Task: estimate the r²SCAN+U result for CaCo2F6 in P-31m (at 300 K).
Answer: grain-interior phonon thermal conductivity parallel to a at 100 nm grain size 4.9 W/m·K, lattice contribution to the thermal conductivity along b within one grain of size 100 nm 4.9 W/m·K and intragranular κ_lat along the c axis (grain size 100 nm) 3.6 W/m·K

Q: What does r²SCAN+rVV10 with HSE06 band edges give for cubic MgSe₂(100) with an orthorhombic YCuS₂(100) overlayer?
A: The valence-band edge of YCuS₂ above that of MgSe₂ is -0.20 eV and the conduction-band edge of YCuS₂ above that of MgSe₂ is -0.21 eV.

Task: estimate the r²SCAN result for YIr₂In₅ in No. 71.
Answer: shortest Ir–In distance 2.70 Å and shortest Y–Ir distance 3.11 Å

Q: What does r²SCAN give for Ca₃CuAl₃Ge₂ in No. 189?
A: The real permittivity ε′ at 633 nm is 1.1 and the imaginary dielectric function ε_2(633 nm) is 29.

Task: estimate the r²SCAN shifted to the HSE06 gap result for TlPbAlF₆ in No. 74.
Answer: n(0) 1.66, high-frequency relative permittivity 2.77, RI at 589 nm 1.69, long-wavelength refractive-index anisotropy 0.007, Δn at 589 nm 0.008 and constringence 39

Q: What does r²SCAN+U shifted to the HSE06 gap give for Ca₂MnSbO₆ in No. 2?
A: The computed excess of the optical onset over the energy gap is 1.10 eV, the photon energy hν at the 10 per micron onset of direct absorption is 4.11 eV, the α_direct at λ = 589 nm is 0.00 per μm and the maximum theoretical PV efficiency for a 0.5-micrometer-thick absorber (direct absorption only) is 1.3 %.

Task: estimate the r²SCAN with HSE06 band edges result for a Ca vacancy in Ca₃(BO₃)₂ in No. 167 (remark: further charges may be stable).
Answer: 0–0 transition energy for electron capture starting from charge state -1 4.82 eV, reorganization energy for electron capture by the q = -1 defect 1.39 eV, average phonon energy for electron capture in charge state -1 80 meV, Huang–Rhys factor S (lower bound, electron capture, q = -1) 17.4, classical CC-diagram barrier to nonradiative electron trapping by a defect of charge -1 2.11 eV and emission maximum assuming radiative electron capture by a center of charge -1 3.43 eV

Q: What does HSE06, corrected for spin-orbit coupling give for huebnerite MnWO₄?
A: The formation energy is -2.2 eV per atom.
In the lab, it shows a formation enthalpy of -1305.8 kJ/mol (monoclinic, 298 K).

Task: estimate the r²SCAN result for C16H19NO in P-1.
Answer: r²SCAN bandgap excluding SOC 2.80 eV

Q: What does r²SCAN+DMFT at 600 K with no U on the anions give for Mg₃AlHfTi₃N₈ in No. 166 (double counting: following, bands: r2scan, kelvin: 600, wavelength: 5000)?
A: The paramagnetic gap from the DMFT optics calculation is 0.0 eV, the DMFT reflectance at 5000 nm is 93 %, the α_DMFT(λ = 5000 nm) is 28.9 per μm, the DMFT optical conductivity integrated up to 0.5 eV, normalized to the band-structure value is 95 %, the solar-weighted absorptance of a smooth, flat surface from dynamical mean-field theory is 71 % and the visible light transmittance of a 10 nm metal film (DMFT) is 78 %.

Task: estimate the r²SCAN result for MgVPd₆ in No. 123.
Answer: V_zz(Mg) 0.23 ×10²¹ V/m², EFG asymmetry (Mg) 0.00, modulus of the magnesium nuclear quadrupole coupling e²Qq/h 1.10 MHz, highest NQR transition frequency for Mg 0.330 MHz, V_zz(V) 1.17 ×10²¹ V/m² and EFG asymmetry (V) 0.00

Q: What does r²SCAN+rVV10 give for a-Hf₂₄Si₉.₃O₆₆.₇ (remark: a learned potential made the glass)?
A: The mass density (ρ) is 7.38 g/cm3.

Task: estimate the optB86b-vdW result for LiZr3Te6 in P-31m.
Answer: calculated density 6.19 g/cm3, energy above the lowest-energy combination of other phases -1 meV per atom and electronic DOS g(E_F) 0.39 per eV per atom

Task: estimate the DD-r²SCANH result for YSeF in No. 186 (using the BiSeF cell parameters).
Answer: computed min. direct gap 4.691 eV

Task: estimate the r²SCAN result for BaNiGe₃ in No. 107.
Answer: modulus of the nickel nuclear quadrupole coupling e²Qq/h 7.84 MHz and highest NQR transition frequency for Ni 3.92 MHz

Task: estimate the r²SCAN+U result for Cs₂WOF₅ in No. 107.
Answer: electron DOS mass m_de 6.5 m0, effective density of states in the conduction band at 300 K 4.1e+20 cm^-3, ΔE to next CB (same spin) 0.00 eV, ΔE from CBM to opposite-spin CBM 0.52 eV, hole eff. mass 38 m0 and hole density-of-states effective mass 16 m0

Task: estimate the r²SCAN+rVV10 and r²SCAN result for AgGaTeS in No. 24.
Answer: frequency of the most intense Raman mode 198 1/cm, percentage of the total Raman spectral area in the strongest line 32, Raman scattering efficiency S of the strongest mode 2800 ×10⁻⁹ per cm per sr, Raman scattering efficiency dS/dΩ summed over all modes 8600 ×10⁻⁹ per cm per sr and average high-frequency dielectric constant ε_∞ 7.97

Q: What does r²SCAN+rVV10 with HSE06 band edges give for cubic strontium oxide (100) with a tetragonal potassium tetrafluoroaluminate (001) overlayer?
A: The valence-band edge of KAlF₄ above that of SrO is -4.83 eV and the conduction-band edge of KAlF₄ above that of SrO is 0.0923 eV.

Q: What does r²SCAN give for the (10-11) surface of PuS in R-3m (ending in half a plane of Pu over S)?
A: The site-projected magnetic moment of the outermost Pu atoms is 5.08 μ_B.

Task: estimate the r²SCAN+U+rVV10 result for Fr2MnCl5 in I4mm.
Answer: in-plane (ab) hole effective mass 3.1 m0 and m_h* (∥ c) 1.3 m0

Q: What does r²SCAN give for La₂NSeF in No. 12?
A: The energy above the convex hull is 16 meV per atom, the energy of cohesion is 5.92 eV per atom and the calculated density is 5.85 g/cm3.

Task: estimate the r²SCAN+rVV10 result for Tl₂Ag₂PuTe₄ in No. 12.
Answer: effective hole mass parallel to b 0.36 m0, hole mass 3° off the c-axis 2.6 m0 and hole effective mass at 3° from the normal to the bc plane 7.5 m0

Q: What does r²SCAN+U+rVV10 give for MgMn₃Cl₈ in No. 166?
A: The energy above the convex hull is 1 meV per atom and the calculated density is 2.88 g/cm3.

Task: estimate the r²SCAN + spin-orbit coupling result for CB electrons in KNdTe₂ in No. 166.
Answer: 600 K Seebeck coefficient when doped to 1e+18 carriers per cubic centimeter -620 μV/K, 600 K Seebeck coefficient when doped to 1e+19 carriers per cubic centimeter -422 μV/K, 600 K Seebeck coefficient when doped to 1e+20 carriers per cubic centimeter -231 μV/K and 600 K Seebeck coefficient when doped to 1e+21 carriers per cubic centimeter -83 μV/K